With r²SCAN+rVV10 shifted to the HSE06 gap, we obtain for triclinic Tl3GeTe3 (#2) a refractive index at 589 nm (at 32° from a) of 3.95, a refractive index at 589 nm (at 50° from c) of 4.39 and a refractive index at 589 nm (at 37° from b) of 4.66.

Calculations on monoclinic CsNaRuBr6 (#5) with r²SCAN+rVV10 shifted to the HSE06 gap yield a refractive index at 589 nm (at 17° from c) of 2.03, a refractive index at 589 nm (at 20° from a) of 2.14 and a refractive index at 589 nm (along b) of 2.27.

Calculations on triclinic C15H10Br4N2 (#2) with r²SCAN+rVV10 shifted to the HSE06 gap yield a refractive index at 589 nm (at 55° from a) of 1.79, a refractive index at 589 nm (at 35° from a) of 2.01 and a refractive index at 589 nm (at 14° from c) of 2.02.

Calculations on orthorhombic InSbO4 (#65) with r²SCAN shifted to the HSE06 gap yield a refractive index at 589 nm (along a) of 2.00, a refractive index at 589 nm (along b) of 1.95 and a refractive index at 589 nm (along c) of 2.05.

With r²SCAN+U shifted to the HSE06 gap, we obtain for monoclinic MnVO4 (#7) a refractive index at 589 nm (at 20° from c) of 3.23, a refractive index at 589 nm (along b) of 3.55 and a refractive index at 589 nm (at 24° from a) of 4.09.

Calculations on monoclinic BiScIn2S6 (#11) with r²SCAN+rVV10 shifted to the HSE06 gap yield a refractive index at 589 nm (at 43° from c) of 2.87, a refractive index at 589 nm (at 17° from a) of 2.99 and a refractive index at 589 nm (along b) of 3.03.

With r²SCAN+rVV10 shifted to the HSE06 gap, we obtain for rhombohedral PtO2 (#166) a refractive index at 589 nm (across c) of 2.94 and a refractive index at 589 nm (along c) of 2.24.

Calculations on RbTmSeS (R3m) with r²SCAN+rVV10 shifted to the HSE06 gap yield a refractive index at 589 nm (across c) of 2.35 and a refractive index at 589 nm (along c) of 2.24.

Calculations on triclinic C6H18MgN4O12S2 (#2) with r²SCAN+rVV10 shifted to the HSE06 gap yield a refractive index at 589 nm (at 42° from c) of 1.50, a refractive index at 589 nm (at 48° from c) of 1.66 and a refractive index at 589 nm (at 37° from b) of 1.68.

With r²SCAN shifted to the HSE06 gap, we obtain for rhombohedral SrSiF (#166) a refractive index at 589 nm (across c) of 3.51 and a refractive index at 589 nm (along c) of 3.20.

Calculations on tetragonal TmOI (#129) with r²SCAN+rVV10 shifted to the HSE06 gap yield a refractive index at 589 nm (across c) of 2.25 and a refractive index at 589 nm (along c) of 2.10.

With r²SCAN+rVV10 shifted to the HSE06 gap, we obtain for Ac4N2Te2S (C2/m) a refractive index at 589 nm (along c) of 2.84, a refractive index at 589 nm (perpendicular to the bc plane) of 2.97 and a refractive index at 589 nm (along b) of 3.07.

Calculations on monoclinic SrCa2PbSe4 (#10) with r²SCAN+rVV10 shifted to the HSE06 gap yield a refractive index at 589 nm (at 5° from a) of 2.69, a refractive index at 589 nm (along b) of 2.72 and a refractive index at 589 nm (nearly perpendicular to the ab plane) of 2.74.

With r²SCAN shifted to the HSE06 gap, we obtain for rhombohedral ordered Ba0.5Ca0.5SeO4 (#148) a refractive index at 589 nm (across c) of 1.74 and a refractive index at 589 nm (along c) of 1.72.

Calculations on trigonal FrPdIO6 (#149) with r²SCAN shifted to the HSE06 gap yield a refractive index at 589 nm (across c) of 2.22 and a refractive index at 589 nm (along c) of 1.94.

With r²SCAN+rVV10 shifted to the HSE06 gap, we obtain for trigonal RbTlSe (#156) a refractive index at 589 nm (across c) of 2.84 and a refractive index at 589 nm (along c) of 2.93.

With r²SCAN+U shifted to the HSE06 gap, we obtain for monoclinic InTiVF6 (#15) a refractive index at 589 nm (nearly perpendicular to the ab plane) of 1.62, a refractive index at 589 nm (along b) of 1.65 and a refractive index at 589 nm (at 4° from a) of 1.67.

Calculations on orthorhombic Ac2MgH8 (#44) with r²SCAN shifted to the HSE06 gap yield a refractive index at 589 nm (along a) of 2.34, a refractive index at 589 nm (along b) of 2.37 and a refractive index at 589 nm (along c) of 2.42.

With r²SCAN+rVV10 shifted to the HSE06 gap, we obtain for triclinic C14H32B2CoO18 (#2) a refractive index at 589 nm (along a) of 1.47, a refractive index at 589 nm (nearly perpendicular to the ac plane) of 1.68 and a refractive index at 589 nm (at 4° from c) of 1.72.

With r²SCAN+U shifted to the HSE06 gap, we obtain for orthorhombic CoFeCrO4 (#74) a refractive index at 589 nm (along a) of 2.34, a refractive index at 589 nm (along b) of 2.44 and a refractive index at 589 nm (along c) of 2.38.

Calculations on monoclinic Sc4OsCl4 (#15) with r²SCAN shifted to the HSE06 gap yield a refractive index at 589 nm (along b) of 3.49, a refractive index at 589 nm (at 11° from a) of 3.67 and a refractive index at 589 nm (at 11° from c) of 4.38.

With r²SCAN+U+rVV10 shifted to the HSE06 gap, we obtain for monoclinic V2AtCl5 (#6) a refractive index at 589 nm (at 28° from c) of 2.16, a refractive index at 589 nm (along b) of 2.56 and a refractive index at 589 nm (at 55° from a) of 2.98.

Calculations on monoclinic CuIn2F8 (#12) with r²SCAN shifted to the HSE06 gap yield a refractive index at 589 nm (along b) of 1.50, a refractive index at 589 nm (nearly perpendicular to the ab plane) of 1.50 and a refractive index at 589 nm (at 7° from a) of 1.53.

Calculations on monoclinic Pb2(PO4)I (#14) with r²SCAN shifted to the HSE06 gap+SOC yield a refractive index at 589 nm (at 31° from c) of 2.17, a refractive index at 589 nm (at 52° from a) of 2.33 and a refractive index at 589 nm (along b) of 2.33.